TiCoSn in F-43m, interstitial H
functional: DFT-r2SCAN
change of the cell's net moment with one H atom added: 0.76 μB